First-principles data

Crystal, Space group, Theory, Lattice thermal conductivity estimated with the Slack equation at 300 K [W/(m·K)]
MgSc2O4, Fd-3m, Slack's formula on r²SCAN's elastic constants, 12.6
tetragonal Cd2PI, #122, Slack's formula on r²SCAN's elastic constants, 0.7